| compound | space group | method | remark | result |
|---|---|---|---|---|
| CrMgF6 | R-3, No. 148 | r2SCAN+U | - | magnetic moment 2.0 μB/formula unit |
| InBi3Te6 | R3m, No. 160 | HSE06+D3 | - | net moment 0.00 μB/formula unit |
| RbBiO2 | Pbcn | r2SCAN+rVV10 | - | net moment per formula unit 0.00 μB |
| Co2GdB2 | I4/mmm, No. 139 | HSE06 | - | total spin moment per formula unit 6.98 μB |
| TcB3O8 | P21, No. 4 | r2SCAN+rVV10 | - | total spin moment per formula unit 0.00 μB |
| Ni13Zn3 | Amm2 | r2SCAN | - | magnetic moment 7.25 μB/formula unit |
| CsSbP2O8 | P-3, No. 147 | r2SCAN | - | total moment μ_tot 0.00 μB per formula unit |
| Zn3HgS4 | I-42m, No. 121 | r2SCAN | - | magnetic moment 0.00 μB/formula unit |
| BiZn3 | P3, No. 143 | r2SCAN+rVV10 | - | magnetic moment per formula unit 0.00 μB |
| CrNaF4 | P2/m, No. 10 | HSEsol | another spin order may be lower | net moment per formula unit 3.0 μB |
| Sn3ZnZr5 | P63/mcm, No. 193 | r2SCAN | - | net magnetic moment per f.u. 0.00 μB |
| NiCu2Se3 | P-6m2, No. 187 | r2SCAN | another spin order may be lower | magnetic moment per formula unit 1.12 μB |